First-principles data

According to HSE06, S on O's site in amorphous Ta2O5 (mean over sites) (remark: this method missed its lab check; a learned potential made the glass) has an ε_vert(+1→0) − E_VBM of 3.10 eV, an unrelaxed charge transition level, energy below E_CBM, +1 → 0 in the +1 geometry of 1.78 eV, an ε_vert(0→+1) − E_VBM of 0.74 eV, an unrelaxed charge transition level, energy below E_CBM, 0 → +1 in the 0 geometry of 4.14 eV, an ε_vert(-1→0) − E_VBM of 3.60 eV and an unrelaxed charge transition level, energy below E_CBM, -1 → 0 in the -1 geometry of 1.30 eV.
According to HSE06, N on O's site in amorphous ZnSnO3 (mean over sites) (remark: this method missed its lab check; a learned potential made the glass; often inside a band) has an ε_vert(0→-1) − E_VBM of 2.93 eV and an unrelaxed charge transition level, energy below E_CBM, 0 → -1 in the 0 geometry of -0.43 eV.
At the HSE06 level, interstitial copper in a-ZrO2 (mean over sites) (remark: this method missed its lab check; a learned potential made the glass; only 2 of 6 sites gave a value) shows an ε_vert(0→-1) − E_VBM of 5.04 eV and an unrelaxed charge transition level, energy below E_CBM, 0 → -1 in the 0 geometry of 0.08 eV.
According to HSE06, Ni on Al's site in amorphous AlN (mean over sites) (remark: this method missed its lab check in oxides; a learned potential made the glass; only 2 of 6 sites gave a value) has an ε_vert(+1→0) − E_VBM of 0.94 eV and an unrelaxed charge transition level, energy below E_CBM, +1 → 0 in the +1 geometry of 2.72 eV.
According to HSE06, interstitial copper in a-Sc2O3 (mean over sites) (remark: this method missed its lab check; a learned potential made the glass) has an ε_vert(0→+1) − E_VBM of 2.80 eV, an unrelaxed charge transition level, energy below E_CBM, 0 → +1 in the 0 geometry of 2.72 eV, an ε_vert(0→-1) − E_VBM of 5.06 eV, an unrelaxed charge transition level, energy below E_CBM, 0 → -1 in the 0 geometry of 0.46 eV, an ε_vert(-1→0) − E_VBM of 2.87 eV and an unrelaxed charge transition level, energy below E_CBM, -1 → 0 in the -1 geometry of 2.62 eV.
According to HSE06, tungsten replacing silicon in a-Si2N2O (mean over sites) (remark: this method missed its lab check in oxides; a learned potential made the glass) has an ε_vert(0→-1) − E_VBM of 4.37 eV, an unrelaxed charge transition level, energy below E_CBM, 0 → -1 in the 0 geometry of 0.31 eV, an ε_vert(-1→0) − E_VBM of 1.56 eV and an unrelaxed charge transition level, energy below E_CBM, -1 → 0 in the -1 geometry of 3.12 eV.
At the HSE06 level, Si on Ti's site in amorphous SrTiO3 (mean over sites) (remark: this method missed its lab check; a learned potential made the glass) shows an ε_vert(+1→0) − E_VBM of 2.73 eV and an unrelaxed charge transition level, energy below E_CBM, +1 → 0 in the +1 geometry of 2.12 eV.
According to HSE06, sodium replacing hafnium in a-HfO2 (mean over sites) (remark: this method missed its lab check; a learned potential made the glass; only 2 of 6 sites gave a value) has an ε_vert(-3→-2) − E_VBM of 0.31 eV and an unrelaxed charge transition level, energy below E_CBM, -3 → -2 in the -3 geometry of 5.22 eV.